Calculated properties

r2SCAN with HSE06 band edges run on ordered In0.25Al0.75As in #215 finished: p-type doping limit above the VBM = -0.26 eV, n-type pinning energy below the conduction band minimum = -0.09 eV
r2SCAN with HSE06 band edges run on TaInSr2O6 in #14 finished: p-type doping limit above the VBM = 1.76 eV, n-type pinning energy below the conduction band minimum = 1.56 eV
r2SCAN with HSE06 band edges run on LiCa7Ge3H3 in Pnma finished: p-type doping limit above the VBM = -0.05 eV, n-type pinning energy below the conduction band minimum = 0.04 eV
r2SCAN with HSE06 band edges run on ZnV2O6 in Pbcn finished: p-type doping limit above the VBM = 1.93 eV, n-type pinning energy below the conduction band minimum = 0.51 eV
r2SCAN with HSE06 band edges run on magnesium germanium nitride in #122 finished: p-type doping limit above the VBM = 1.17 eV, n-type pinning energy below the conduction band minimum = 0.50 eV
r2SCAN+rVV10 with HSE06 band edges run on MgCaSrSbAs in #36 finished: p-type doping limit above the VBM = 0.16 eV, n-type pinning energy below the conduction band minimum = -0.28 eV
r2SCAN with HSE06 band edges run on Sr7HfB6O18 in #148 finished: p-type doping limit above the VBM = 1.83 eV
r2SCAN with HSE06 band edges run on orthorhombic magnesium metasilicate perovskite finished: p-type doping limit above the VBM = 1.27 eV, n-type pinning energy below the conduction band minimum = 2.98 eV
r2SCAN with HSE06 band edges run on double perovskite Ba2MgWO6 in Fm-3m (remark: only lower bounds) finished: p-type doping limit above the VBM = 1.23 eV, n-type pinning energy below the conduction band minimum = -0.14 eV
r2SCAN with HSE06 band edges run on BeAs2 in #15 (remark: only lower bounds) finished: p-type doping limit above the VBM = -0.82 eV, n-type pinning energy below the conduction band minimum = -0.68 eV
r2SCAN with HSE06 band edges run on potassium hydride in #225 finished: p-type doping limit above the VBM = 2.25 eV, n-type pinning energy below the conduction band minimum = 0.26 eV
r2SCAN with HSE06 band edges run on MgAgAsO4 in #82 (remark: only lower bounds) finished: p-type doping limit above the VBM = 1.43 eV, n-type pinning energy below the conduction band minimum = 0.99 eV
r2SCAN with HSE06 band edges run on Cr2GaRbO8 in #12 (remark: only lower bounds) finished: p-type doping limit above the VBM = 1.23 eV, n-type pinning energy below the conduction band minimum = 0.13 eV
r2SCAN with HSE06 band edges run on thortveitite-type indium disilicate finished: p-type doping limit above the VBM = 1.49 eV, n-type pinning energy below the conduction band minimum = -0.72 eV
r2SCAN+rVV10 with HSE06 band edges run on ThCuTlSe3 in #63 (remark: only lower bounds) finished: p-type doping limit above the VBM = 0.06 eV, n-type pinning energy below the conduction band minimum = 0.80 eV